Computed values

- Cs4CdGa12Sb6P4 in I-43m, temperature: 900, bands: hse06, carriers: electrons, doping: 19: AMSET without the carriers' screening of phonons (r2SCAN's bands fitted to HSE06's, with spin-orbit coupling) S (AMSET, ne = 10¹⁹ cm⁻³, T = 900 K) -408 μV K⁻¹, AMSET-calculated power factor (PF) at 900 K, maximised over electron concentration 63.9 μW/(cm K²), peak n-type thermoelectric power factor S²σ at 900 K along the most favorable axis, from AMSET 63.9 μW/(cm K²), n-type power factor anisotropy at 900 K (AMSET, best-axis peak over worst-axis value at the same doping) 1.0, zT_max (n-type, 900 K, assumed κ_lat) 2.43